First-principles data

| Formula | Space group | System | Functional | Remark | Result |
|---|---|---|---|---|---|
| tetragonal lead zirconium oxide PbZrO₄ | I4₁md | free holes | r2SCAN with spin–orbit coupling | - | maximum S²σ/τ at 300 K 5.5 ×10¹⁰ W/(m K² s); maximum S²σ/τ at 600 K 14 ×10¹⁰ W/(m K² s); maximum S²σ/τ at 900 K 24 ×10¹⁰ W/(m K² s) |
| monoclinic cesium cerium iodide CsCeI₄ | C2/c | - | r2SCAN+U | - | enthalpy of formation -1.71 eV per atom |
| orthorhombic thallium copper zirconium sulfide TlCuZrS₃ | Cmcm | for T = 300 K | r²SCAN | - | frequency ω at which the normalized cumulative κL reaches 50% 97 cm⁻¹; frequency ω at which the normalized cumulative κL reaches 90% 185 cm⁻¹ |
| triclinic C₁₀H₁₃ClN₆O₃ | P-1 | - | r2SCAN+rVV10 | - | hull distance 224 meV per atom; E_coh 4.70 eV per atom; density 1.65 g cm⁻³ |
| monoclinic strontium hydroxide bromide | C2/m | - | r²SCAN | - | wavenumber of the highest-lying longitudinal polar phonon 3793 cm⁻¹ |
| monoclinic CsIrS₂O₈ | C2/m | - | r²SCAN | - | hull distance 0.0 meV per atom; E_coh 4.46 eV per atom; density 4.73 g cm⁻³; formation energy per atom including spin-orbit coupling -1.431 eV per atom |
| tetragonal Zn₂SeTe | P-4m2 | +1.5% strain along the [001] axis, no transverse cell relaxation | r²SCAN | - | mean NN distance 2.535 angstrom; shortest Te–neighbor distance in the first coordination shell 2.626 angstrom; first-shell Te bond distance (max.) 2.626 angstrom |
| tetragonal Al₂PtRhCo₂Mn₂ | P-4m2 | - | r²SCAN | - | magnetic moment 1.16 μ_B/atom |
| orthorhombic Al₃Si₁₀P₃ | Pmm2 | carriers: holes | a thermal average over PBEsol's bands (fitted to HSE06's, with spin-orbit coupling) | - | m*h,cond (HSE06 bands) 0.381 m_0 |
| tetragonal Zr₂Sr₂Sb₂OF₂ | I4/mmm | - | r²SCAN | - | magnetic moment 0.00 μ_B/atom |
| monoclinic Cu₂SiS₃ | - | n-type conduction | HSE06 with spin–orbit coupling | - | thermopower at 600 K for a doping level of 1e+18 cm⁻³ -552 μV/K; thermopower at 600 K for a doping level of 1e+19 cm⁻³ -363 μV/K; thermopower at 600 K for a doping level of 1e+20 cm⁻³ -223 μV/K; thermopower at 600 K for a doping level of 1e+21 cm⁻³ -121 μV/K |
| orthorhombic Ti₂CBi | Pmmn | - | r2SCAN+rVV10 | - | elastic stiffness C44 21.1 GPa; elastic stiffness C66 72.0 GPa |
| orthorhombic barium actinium bismuth oxide BaAcBiO₄ | Imma | - | r²SCAN | - | enthalpy of formation -2.50 eV per atom |
| MgZn3Se2Te2 | P3m1 | -3.6% biaxial strain in the (0001) plane | SevenNet-0 (machine-learned potential) | - | lowest zone-center optical phonon frequency (negative if imaginary) 21.33 cm⁻¹ |
| hexagonal intermetallic YZr₃ | P6₃/mmc | - | r²SCAN | - | electronic DOS at the Fermi energy 0.68 per eV per atom |
| cubic intermetallic TaCo₂ | Fd-3m | - | AM05 | doubtful: the smearing may have much effect on the result | highest spin magnetic moment among all atomic sites 0.001 μB |
| tetragonal magnesium rhodium germanide MgRhGe₄ | I4/mcm | - | r²SCAN | - | real part of the dielectric constant at a wavelength of 633 nm 3.6; ε2 at 633 nm 23 |
| orthorhombic SrI₂·H₂O | Pnma | - | r²SCAN | - | B/G 1.66; longitudinal wave velocity 2.50 km s⁻¹; transverse acoustic velocity 1.45 km s⁻¹; Debye-averaged speed of sound 1.61 km s⁻¹; Debye temperature TD 166 K; minimum phonon thermal conductivity 0.36 W/mK |
| tetragonal intermetallic SrCa₂Mg₂ | P4/mbm | - | r²SCAN | - | imaginary part of the interband dielectric function at 0.5 eV 80; imaginary part of the interband dielectric function at 0.75 eV 41; imaginary part of the interband dielectric function at 1 eV 31; imaginary part of the interband dielectric function at 1.25 eV 17; imaginary part of the interband dielectric function at 1.5 eV 10; imaginary part of the interband dielectric function at 2 eV 8.2 |
| silver antimonate/KSb₀.₅Nb₀.₅O₃ interface, pseudomorphic on SrTiO₃(001) | - | - | a dielectric-dependent hybrid with spin–orbit coupling | - | Ev(first layer) - Ev(second layer) 1.187 eV; theoretical Eg(first layer) 0.999 eV; theoretical Eg(second layer) 4.954 eV |
| orthorhombic barium indium titanium sulfide Ba₂InTiS₅ | Cmc2₁ | for T = 300 K | r2SCAN+rVV10 | - | frequency ω at which the normalized cumulative κL reaches 50% 39 cm⁻¹; frequency ω at which the normalized cumulative κL reaches 90% 125 cm⁻¹ |
| monoclinic titanium vanadium sulfide Ti₆VS₁₂ | C2/m | - | HSE | - | theoretical energy gap 0.33 eV |
| a-SnO₂-Ga₂O₃-In₂O₃ (molar ratio 55.1:23.2:21.7) | - | - | r2SCAN+rVV10 | a learned potential made the glass | density 6.308 g cm⁻³; elastic modulus (E) 116.541 GPa; average cation CN 5.432; mean bond length 2.049 angstrom; energy of formation ΔEf -1.840 eV per atom |
| tetragonal zinc indium telluride (100) on titanium dioxide (110) [P4₂/mnm] | - | - | r2SCAN+rVV10 | - | ideal work of separation 0.159 J m-2; minimum atom–atom distance between film and substrate 2.83 angstrom; interfacial dipole 0.278 eV |
| rhombohedral intermetallic CaSc₂Ni₉ | R-3m | - | r²SCAN | - | theoretical energy gap 0.00 eV |
| Nb₄SiC₃ MAX phase | - | - | r²SCAN | - | Nb 4d PDOS at EF (states/eV/Nb atom) 0.58; Si 3p PDOS at EF (states/eV/Si atom) 0.56; C 2p PDOS at EF (states/eV/C atom) 0.18 |
| orthorhombic Al₂B₃As₃Sb₂ | Imm2 | under 4 GPa pressure | MACE-MPA-0 (machine-learned potential) | doubtful: it relaxed to a cell whose proportions differ from the given one's by over 8%; without LO-TO splitting | highest optical phonon frequency at Γ 491 cm⁻¹ |
| rhombohedral calcium bismuth manganese oxide CaBi₂MnO₆ | R3 | - | r2SCAN+U shifted to the HSE06 gap | - | photon energy at which the direct absorption coefficient reaches 1 μm⁻¹ 2.96 eV; theoretical E_onset − Eg 0.11 eV; photon energy at which the direct absorption coefficient reaches 10 μm⁻¹ 3.36 eV; absorption coefficient at 589 nm from direct transitions 0.00 per μm; ideal solar cell efficiency for a 0.5 μm thick absorber with direct absorption only 4.9 % |
| hexagonal intermetallic DyPtSn | P-62m | - | r²SCAN | - | rigidity modulus 60 GPa; elastic modulus (E) 155 GPa |
| tetragonal intermetallic Zr₂Pt₂In | P4₂/mnm | - | r²SCAN | - | plasma frequency 3.22 eV; rms electron group velocity at EF 3.95 ×10⁵ m/s; ρ0 × λ 19.8 ×10⁻¹⁶ Ω m²; lowest plasma frequency ωp 2.44 eV; highest plasma frequency ωp in any direction 4.38 eV; product of bulk resistivity and mean free path (ρ0λ) along the optimal axis 10.9 ×10⁻¹⁶ Ω m² |
| cubic calcium fluoride (110) on tetragonal magnesium fluoride (110), fit 2 | - | - | r2SCAN+rVV10 | - | ideal work of separation 0.797 J m-2; minimum atom–atom distance between film and substrate 1.92 angstrom; interfacial dipole -2.14 eV |
| tetragonal ZnEuSbF | P4/nmm | - | r²SCAN | - | magnetic moment 0.00 μ_B/atom |